Formula & Space group & Functional & Remark & Result \\
\hline
ordered Cd$_{0.5}$Zn$_{0.5}$S & P3m1, trigonal & DFT (LDA) & - & volume of the unit cell (4 atoms) 85.76 Å³ \\
Sn5Ge4 & R-3m & DFT-r2SCAN & - & unit cell volume (hexagonal axes) 778.7 Å³; number of formula units Z 3; volume per atom 28.84 Å³ \\
vacancy-ordered double perovskite PdK$_{2}$Cl$_{6}$ & - & HSE06+D3 & - & volume of the conventional unit cell 882.0 Å³; number of atoms in the cell 36 \\
ZrCu2Hg & Fm-3m & DFT-PBEsol & - & conventional cell volume (16 atoms) 251.2 Å³ \\
UO$_{2}$Br$_{2}$ & Cmce, orthorhombic & r²SCAN+rVV10 & - & conventional cell volume (20 atoms) 547.0 Å³ \\
TaCuSe$_{2}$ & P6$_{3}$mc, hexagonal & r²SCANh & - & unit-cell volume (Z = 2) 148.6 Å³ \\
ScInSe2 & P-3m1 & PET-MAD-S 1.6 (machine-learned potential) & - & volume of the unit cell (4 atoms) 104.2 Å³ \\
MgBaO$_{2}$ & Cmcm, orthorhombic & DFT-r2SCAN & - & unit-cell volume (16 atoms) 251.8 Å³; volume per atom 15.74 Å³ \\
B2 FeV & - & DFT-PBEsol & - & unit cell volume (2 atoms) 22.87 Å³ \\
LuH$_{2}$Br & R$\bar{3}$m, rhombohedral & HSE06+D3(BJ) & - & cell volume (hexagonal axes, 24 atoms) 338.3 Å³ \\
CoPd2In2 & P3m1 & DFT-PBEsol & - & conventional cell volume (5 atoms) 86.68 Å³ \\
AuNb$_{3}$ & P4/nmm, tetragonal & PET-OMat-S (machine-learned potential) & - & cell volume V (8 atoms) 145.3 Å³ \\
ordered ZnSe$_{0.4}$S$_{0.4}$Te$_{0.2}$ & Imm2, orthorhombic & DFT-PBEsol & - & unit cell volume 440.6 Å³; number of atoms in the cell 20; volume per atom 22.03 Å³ \\
ZnLi & Pmma, orthorhombic & PET-OMAD-S (machine-learned potential) & - & volume of the conventional unit cell (4 atoms) 57.22 Å³; volume per atom 14.30 Å³ \\
Zn$_{2}$Pd$_{3}$Pt$_{2}$ & C2/m, monoclinic & MACE-MPA-0 (machine-learned potential) & - & cell volume 210.2 Å³; number of atoms in the cell 14; volume per atom 15.01 Å³ \\
FeNi2 & I4/mmm & DFT-PBEsol & - & volume of the conventional unit cell 63.73 Å³; number of formula units Z 2 \\
TiSc$_{2}$SiC & P4/mmm, tetragonal & DFT-r2SCAN & - & volume of the unit cell (Z = 1) 80.37 Å³; volume per atom 16.07 Å³ \\
Li$_{2}$TeI$_{4}$Br$_{2}$ & C2, monoclinic & HSE06+D3 & - & conventional cell volume 613.4 Å³; number of atoms in the cell 18 \\
RbTaO3 & Pm-3m & CHGNet 0.3.0 (machine-learned potential) & - & unit cell volume (5 atoms) 67.41 Å³ \\
β-Si$_{3}$N$_{4}$ & P6$_{3}$/m, hexagonal & PBE+D3(BJ) & - & volume of the unit cell 147.4 Å³; number of formula units Z 2; volume per atom 10.53 Å³ \\
MoGeO$_{4}$ & Cmmm, orthorhombic & DFT-PBE & not the ground state & volume of the conventional unit cell (12 atoms) 127.1 Å³ \\
Ga$_{2}$AlScO$_{6}$ & Cm, monoclinic & DFT-PBEsol & - & volume of the unit cell (Z = 2) 206.2 Å³ \\
GaVO4 & P2/c & DFT-r2SCAN & - & unit cell volume 115.4 Å³; number of atoms in the cell 12 \\
In4AuAlAs5P & Cm & DFT-PBE & - & conventional cell volume (Z = 2) 653.5 Å³ \\
BeCaAsH & P3m1, trigonal & DFT-HSE06 & - & unit cell volume (4 atoms) 58.18 Å³ \\
SnInMgAs & P4mm, tetragonal & SevenNet-l3i5 (machine-learned potential) & - & volume of the conventional unit cell (4 atoms) 105.1 Å³ \\
SnZn$_{3}$Se$_{4}$ & I$\bar{4}$2m, tetragonal & DFT-PBEsol & - & unit-cell volume (16 atoms) 408.5 Å³ \\
SrCa3CdO5 & Immm & DFT-r2SCAN & - & unit cell volume (Z = 8) 1200 Å³ \\
VTaAl$_{2}$O$_{8}$ & P2, monoclinic & DFT-r2SCAN & - & cell volume (Z = 1) 115.5 Å³; volume per atom 9.623 Å³ \\
ThTe & Pnma, orthorhombic & DFT-PBE & - & unit cell volume (8 atoms) 251.2 Å³ \\
ScLa$_{3}$S & Pm$\bar{3}$m, cubic & DFT-r2SCAN & - & volume of the conventional unit cell (Z = 1) 173.5 Å³ \\
ZrNi2Zn3 & P6/mmm & DFT (LDA) & - & unit cell volume (Z = 1) 80.44 Å³ \\